Simulation summary

DFT (r2SCAN) predicts that BaPd4B [Pnma] has a ΔE_hull of 0.0 meV atom⁻¹, a cohesive energy of the solid of 4.63 eV/atom, a DOS at the Fermi level of 0.22 per eV per atom, a band-structure Sommerfeld coefficient γ_band of 3.18 mJ/(mol K²) and a theoretical density of 9.12 g/cm^3.
DFT (r2SCAN) predicts that ZrAgAuZn [F4̄3m] has a ΔE_hull of 83 meV atom⁻¹, a cohesive energy of the solid of 3.68 eV/atom, a DOS at the Fermi level of 0.39 per eV per atom, a band-structure Sommerfeld coefficient γ_band of 3.64 mJ/(mol K²), a theoretical density of 10.93 g/cm^3 and a SOC-corrected formation energy of -0.336 eV/atom.
DFT (r2SCAN) gives La₃RhGa₂ [Pnma] a ΔE_hull of 33 meV atom⁻¹, a cohesive energy of the solid of 4.52 eV/atom, a DOS at the Fermi level of 0.79 per eV per atom, a band-structure Sommerfeld coefficient γ_band of 11.16 mJ/(mol K²) and a theoretical density of 6.67 g/cm^3.
r²SCAN+rVV10 gives Ca5Bi3O [I4/mcm] a ΔE_hull of 19 meV atom⁻¹, a cohesive energy of the solid of 3.95 eV/atom, a DOS at the Fermi level of 0.31 per eV per atom, a band-structure Sommerfeld coefficient γ_band of 6.57 mJ/(mol K²), a theoretical density of 5.54 g/cm^3 and a SOC-corrected formation energy of -1.545 eV/atom.
DFT (r2SCAN) gives Fe₃Ni₃Si₂ [Pmmm] a ΔE_hull of 73 meV atom⁻¹, a cohesive energy of the solid of 4.95 eV/atom, a DOS at the Fermi level of 0.54 per eV per atom, a band-structure Sommerfeld coefficient γ_band of 10.24 mJ/(mol K²) and a theoretical density of 7.55 g/cm^3.
DFT (r2SCAN) predicts that Sr₂ZrIr₄Ge₃ [P4̄m2] has a ΔE_hull of 37 meV atom⁻¹, a cohesive energy of the solid of 5.67 eV/atom, a DOS at the Fermi level of 0.48 per eV per atom, a band-structure Sommerfeld coefficient γ_band of 11.4 mJ/(mol K²), a theoretical density of 10.62 g/cm^3 and a SOC-corrected formation energy of -0.712 eV/atom.
DFT (r2SCAN) predicts that Ti₂ZnC [R3̄m] has a ΔE_hull of 35 meV atom⁻¹, a cohesive energy of the solid of 5.26 eV/atom, a DOS at the Fermi level of 0.54 per eV per atom, a band-structure Sommerfeld coefficient γ_band of 5.12 mJ/(mol K²) and a theoretical density of 5.31 g/cm^3.
DFT (r2SCAN) gives Ti2NbC3 [Pnma] a ΔE_hull of 0.0 meV atom⁻¹, a cohesive energy of the solid of 7.34 eV/atom, a DOS at the Fermi level of 0.25 per eV per atom, a band-structure Sommerfeld coefficient γ_band of 3.54 mJ/(mol K²) and a theoretical density of 5.90 g/cm^3.
DFT (r2SCAN) gives Y₃PdAl₃Sn₂ [P6̄2m] a ΔE_hull of 31 meV atom⁻¹, a cohesive energy of the solid of 4.53 eV/atom, a DOS at the Fermi level of 0.43 per eV per atom, a band-structure Sommerfeld coefficient γ_band of 9.18 mJ/(mol K²), a theoretical density of 5.80 g/cm^3 and a SOC-corrected formation energy of -0.776 eV/atom.
DFT (r2SCAN) gives IrPdIn₂ [P4/mmm] a ΔE_hull of 35 meV atom⁻¹, a cohesive energy of the solid of 4.37 eV/atom, a DOS at the Fermi level of 0.22 per eV per atom, a band-structure Sommerfeld coefficient γ_band of 2.04 mJ/(mol K²), a theoretical density of 12.83 g/cm^3 and a SOC-corrected formation energy of -0.350 eV/atom.
DFT (r2SCAN) predicts that BiNiSe [P2₁3] has a ΔE_hull of 15 meV atom⁻¹, a cohesive energy of the solid of 3.40 eV/atom, a DOS at the Fermi level of 0.50 per eV per atom, a band-structure Sommerfeld coefficient γ_band of 3.51 mJ/(mol K²), a theoretical density of 9.57 g/cm^3 and a SOC-corrected formation energy of -0.215 eV/atom.
DFT (r2SCAN) predicts that SrCu3Rh4O12 [Im-3] has a ΔE_hull of 2 meV atom⁻¹, a cohesive energy of the solid of 4.60 eV/atom, a DOS at the Fermi level of 0.51 per eV per atom, a band-structure Sommerfeld coefficient γ_band of 24.0 mJ/(mol K²) and a theoretical density of 7.18 g/cm^3.